crystal & space group & expt. & functional & result \\
\hline
AuLa3GeSe7 & P6_3 & - & r2SCAN+rVV10 shifted to the HSE06 gap & RI (long-wavelength limit) 2.83; electronic dielectric constant 8.01; optical constant n at 589 nm 3.13; optical birefringence (λ → ∞) 0.078; birefringence value (Δn) at λ = 589 nm 0.114; photon energy hν at the 1 per micron onset of direct absorption 2.42 eV \\
MnBe2RbCl8 & P-1 & - & r2SCAN+U+rVV10 shifted to the HSE06 gap & RI (long-wavelength limit) 2.15; electronic dielectric constant 4.62; optical constant n at 589 nm 1.63; optical birefringence (λ → ∞) 0.518; birefringence value (Δn) at λ = 589 nm 0.217; photon energy hν at the 1 per micron onset of direct absorption 1.21 eV \\
CdTe & Pnma & CdTe (F-43m): refractive index 2.75 (at 1400 nm); CdTe (phase not stated): electronic permittivity 7.2 (single crystal, 80 K, polished on pitch, infrared reflectivity) & r2SCAN+rVV10 shifted to the HSE06 gap & RI (long-wavelength limit) 2.82; electronic dielectric constant 7.98; optical constant n at 589 nm 3.34; optical birefringence (λ → ∞) 0.031; birefringence value (Δn) at λ = 589 nm 0.295; photon energy hν at the 1 per micron onset of direct absorption 1.76 eV \\
MgAg2Cl6 & P2_1/c & - & r2SCAN+rVV10 shifted to the HSE06 gap & RI (long-wavelength limit) 2.92; electronic dielectric constant 8.54; optical birefringence (λ → ∞) 1.338; birefringence value (Δn) at λ = 589 nm 1.269; photon energy hν at the 1 per micron onset of direct absorption 1.38 eV \\
Ac2O2Se & P-3m1 & - & r2SCAN shifted to the HSE06 gap & RI (long-wavelength limit) 2.16; electronic dielectric constant 4.68; optical constant n at 589 nm 2.23; optical birefringence (λ → ∞) 0.038; birefringence value (Δn) at λ = 589 nm 0.043; Abbe's number 23 \\
NbGaBaO5 & C2/c & - & r2SCAN shifted to the HSE06 gap & RI (long-wavelength limit) 2.02; electronic dielectric constant 4.07; optical constant n at 589 nm 2.07; optical birefringence (λ → ∞) 0.038; birefringence value (Δn) at λ = 589 nm 0.043; Abbe's number 26 \\
K-type Eu2Si2O7 & - & - & r2SCAN shifted to the HSE06 gap & RI (long-wavelength limit) 1.92; electronic dielectric constant 3.70; optical constant n at 589 nm 2.04; optical birefringence (λ → ∞) 0.099; birefringence value (Δn) at λ = 589 nm 0.155; Abbe's number 5.9 \\
N2H8TeBr6 & Fm-3m & - & r2SCAN+rVV10 shifted to the HSE06 gap & RI (long-wavelength limit) 2.23; electronic dielectric constant 4.97; optical constant n at 589 nm 2.47; photon energy hν at the 1 per micron onset of direct absorption 2.69 eV; calculated excess of the optical onset over the energy gap 0.36 eV; photon energy hν at the 10 per micron onset of direct absorption 2.83 eV \\